Calculated properties

Compound; Space group; System; Method; Result
Ba₆Sb₂N; Cmce; 121Sb Mössbauer resonance; r2SCAN+rVV10; "isomer shift against InSb (Sb) 1.12 mm/s; quadrupole coupling (Sb) -2.70 mm/s; field gradient Vzz (Sb) 6.17 ×10²¹ V/m²; field gradient's asymmetry (Sb) 0.63"
La2CoCuGa; P21/m; -; r2SCAN; density 6.80 g/cm³